Compound; System; Functional; Remark; Energy relative to the unstrained cell [meV/atom]; Mean in-plane stress, positive in tension [GPa]
tetragonal platinum(II) sulfide; under biaxial strain of -3% in the (001) plane; GFN1-xTB (tight binding); doubtful: it relaxed to a cell whose proportions differ from the given one's by over 8%; 8.573; -2.447